We ran r2SCAN+rVV10, with faces that a learned potential relaxed and DFT didn't on CsPt3IrTe2S6 (space group P-3m1) and found that its E_form of a 5 nm particle from MLFF-relaxed slabs not re-relaxed in DFT is -0.457 eV/atom.